Within r2SCAN meta-GGA, SrSi7P10 (space group P1) is found to have a cell volume V (Z = 1) of 366.7 Å³.

Within PBEsol+D3, AgInGeTe4 (space group I-4) is found to have a unit cell volume (14 atoms) of 445.5 Å³ and a volume per atom of 31.82 Å³.